DFT results

compound  symmetry  functional  result
zirconium digermanide  P6_222, no. 180  OFR2  formation energy -0.53 eV/atom
K2UGeS4  P2/m, no. 10  r2SCAN+rVV10  volume 25.4 Å³/atom